Sn2Ge in P-3, no. 147 by r2SCAN meta-GGA -> conventional cell volume (Z = 24) 2233 Å³, volume per atom 31.01 Å³
CaYRh2 in P4/mmm, no. 123 by r2SCAN+D3(BJ)-ATM -> conventional cell volume (Z = 1) 78.39 Å³, volume per atom 19.60 Å³
FePtNi2 in P3m1, no. 156 by DFT (PBE) -> conventional cell volume (4 atoms) 50.60 Å³
Hf4AlSi in I422 by r2SCAN+rVV10 -> cell volume V (12 atoms) 230.3 Å³
CdZnSe2 in Pmn2_1, no. 31 by Stillinger-Weber (force field) -> conventional cell volume (8 atoms) 200.9 Å³
CoInSn2 in P-6m2, no. 187 by r2SCAN meta-GGA -> volume of the unit cell 175.3 Å³, number of formula units Z 2
PbHg3S2Se2 in Fmm2 by DFT (PBEsol) -> volume of the conventional unit cell 935.0 Å³, number of atoms in the cell 32
Nb3VAu2 in C2/m, no. 12 by PET-OMAD-S (machine-learned potential) -> volume of the conventional unit cell (Z = 4) 395.6 Å³, volume per atom 16.48 Å³
cubic CsSnCl3 by DFT (PBE) -> unit cell volume 178.9 Å³, number of formula units Z 1
Sn2Hg2Se3Te in Pmmm, no. 47 by DFT (PBE) -> unit cell volume (8 atoms) 218.3 Å³, volume per atom 27.29 Å³
CuPt-ordered Ga2PAs in R3m by PET-OMat-S (machine-learned potential) -> volume of the unit cell (hexagonal axes, 12 atoms) 267.6 Å³
GaAlAs2 in Ima2 by PET-MAD-S 1.6 (machine-learned potential) -> volume of the unit cell (32 atoms) 731.9 Å³
In4Se3S in Pm-3m, no. 221 by BLYP -> unit cell volume (8 atoms) 219.5 Å³, volume per atom 27.44 Å³
9R-BaGeO3 by SevenNet-0 (machine-learned potential) -> unit-cell volume (hexagonal axes) 616.1 Å³, number of atoms in the cell 45
In3Ga2AlN3As3 in Cm, no. 8 by PET-OMAD-S (machine-learned potential) -> cell volume V 447.1 Å³, number of atoms in the cell 24, volume per atom 18.63 Å³
V2AlZn5 in C222 by PET-OMat-S (machine-learned potential) -> conventional cell volume (Z = 2) 235.9 Å³
antiperovskite Sr3PbO in Pm-3m by DFT (PBE) -> unit cell volume 141.0 Å³, number of formula units Z 1, volume per atom 28.19 Å³
W2Se3S in Cm, no. 8 by rev-vdW-DF2 -> unit-cell volume 481.3 Å³, number of formula units Z 4, volume per atom 20.05 Å³
β′-CdAg by DFT-LDA -> cell volume (Z = 1) 35.42 Å³
Li7VO6 in R3 by PET-OMat-S+D3(BJ) (machine-learned potential) -> conventional cell volume (hexagonal axes, Z = 3) 354.5 Å³
LuHf2TaC4 in R-3m, no. 166 by r2SCAN meta-GGA -> cell volume V (hexagonal axes) 599.5 Å³, number of formula units Z 6
NaAlSbH in R3m, no. 160 by r2SCAN meta-GGA -> conventional cell volume (hexagonal axes) 282.9 Å³, number of formula units Z 3, volume per atom 23.58 Å³
SrPrNiO4 in Cmmm, no. 65 by r2SCAN meta-GGA -> unit cell volume 357.6 Å³, number of atoms in the cell 28
HgZnTe2 in P3m1, no. 156 by Stillinger-Weber (force field) -> cell volume V (4 atoms) 123.5 Å³
HfTi2TaSi8 in Pm by PET-MAD-S 1.6 (machine-learned potential) -> volume of the conventional unit cell (12 atoms) 176.8 Å³
NiCuAl2 in P4/mmm, no. 123 by DFT-LDA -> unit cell volume 47.50 Å³, number of atoms in the cell 4
La3O4At in P4/mmm, no. 123 by DFT (PBEsol) -> volume of the unit cell 165.5 Å³, number of atoms in the cell 8
Au2MoO4 in P4/nbm, no. 125 by r2SCAN meta-GGA -> unit cell volume 214.1 Å³, number of atoms in the cell 14
Pb4SnSTe4 in R-3m, no. 166 by optB88-vdW -> unit cell volume (hexagonal axes) 985.7 Å³, number of formula units Z 3
HfTi2Fe3Co3Ga3 in Imm2, no. 44 by DFT (PBEsol) -> volume of the unit cell 293.0 Å³, number of formula units Z 2
Th3ZrN4I4 in I4mm, no. 107 by rev-vdW-DF2 -> unit cell volume (24 atoms) 602.6 Å³
AuInS2 in R-3m, no. 166 by WC -> volume of the unit cell (hexagonal axes) 287.0 Å³, number of formula units Z 3